Simulation summary

Formula; Space group; Case; Theory; Result
hexagonal Na6MnTe4(10-10) surface; P6_3mc, hexagonal; Na termination above 2 Na; r2SCAN+rVV10; change in distance of the outermost Na atoms from the slab midplane on relaxation -0.38 Å
antifluorite Mg2Si(331) surface; -; Mg termination above Si; DFT-r2SCAN; change in distance of the outermost Mg atoms from the slab midplane on relaxation -0.13 Å